Calculated properties

ordered Ta0.2Nb0.8Mo [P4/mmm, no. 123], (110) surface plane, 9.0 Å film | BEEF-vdW (remark: doubtful: it includes the strain energy of another functional's geometry) | surface energy 2.68 J/m²
Mo2GeC [P63/mmc, no. 194] | DFT (r2SCAN) | quadrupole coupling size (Ge) 73.4 MHz | highest NQR line (Ge) 12.2 MHz | field gradient Vzz (C) 0.34 ×10²¹ V/m² | field gradient's asymmetry (C) 0.00